DFT results

The (001) surface plane of tetragonal SrMoO4 was studied in r2SCAN, where its γ_surf equals 0.52 J m-2.

Within r2SCAN, elpasolite Rb2KScF6 is found to have an electron effective mass m* of 0.54 mₑ.